{"formula": "Er(0001) [P6₃/mmc]/AlN(0001)B [P6₃mc] junction, lattice match 2", "xc": "r²SCAN+rVV10", "remark": "this method failed a lab check: work of separation", "work of separation [J/m²]": 3.47}
{"formula": "Ti2ZrC", "sg": "P63/mmc", "xc": "PET-OMat-S (machine-learned potential)", "lowest optical phonon at the zone centre (negative if imaginary) [cm⁻¹]": 24.79}